PbRb2Sb2Sn in P3m1 by r²SCAN+rVV10 => average volume per atom 38.9 Å³/atom
Mg2Na3O6Ru in C2/m by r²SCAN => average volume per atom 10.6 Å³/atom